DFT results

* SrLa4AcGa5HfO18 (No. 143): r²SCAN unit cell volume (30 atoms) 366.9 Å³
* FeCoPtNi (P2/m): SevenNet-0 (machine-learned potential) unit cell volume 49.30 Å³, number of atoms in the cell 4, volume per atom 12.33 Å³
* Ga3Al2P5 (C2): r²SCAN volume of the conventional unit cell 407.7 Å³, number of atoms in the cell 20
* LaRh (No. 63): revTPSS cell volume V 183.9 Å³, number of formula units Z 4
* Au5LaS4 (No. 2): r²SCAN unit cell volume (Z = 1) 234.7 Å³
* Mg2Au2Bi (No. 127): r²SCAN unit cell volume 206.3 Å³, number of formula units Z 2, volume per atom 20.63 Å³
* Si6Ge3CSn2 (No. 8): r²SCAN volume of the unit cell 504.6 Å³, number of atoms in the cell 24
* PF5 (No. 194): rev-vdW-DF2 cell volume 163.9 Å³, number of atoms in the cell 12